With DFT-r2SCAN, we obtain for La(CN2)Br in P21/m a constant-volume heat capacity at 50 K of 26.0 J/(mol K), a constant-volume heat capacity at 100 K of 55.5 J/(mol K), a constant-volume heat capacity at 200 K of 82.0 J/(mol K), a constant-volume heat capacity at 298 K of 93.5 J/(mol K), a constant-volume heat capacity at 600 K of 108.5 J/(mol K) and a constant-volume heat capacity at 1000 K of 116.5 J/(mol K).